MgCd3Zn3S7 in R3m by r2SCAN → CBM effective mass 0.19 m₀
film of orthorhombic NiGe(011) on cubic GaP(110) by r2SCAN+rVV10 → d_min (film–substrate) 2.27 Å, dipole-induced potential shift at the interface -0.09 eV
10H-ZnS in P63mc, at 300 K by r2SCAN → phonon frequency below which 50% of the heat is carried 54 cm-1, phonon frequency below which 90% of the heat is carried 105 cm-1
RuPtP in F-43m, No. 216, +1% (110) biaxial strain by HSE03 → electronic density of states near the Fermi level (within about 0.2 eV) 0.280 states/eV per atom, mean Fermi velocity ⟨v_F⟩ 10.20 10⁵ m/s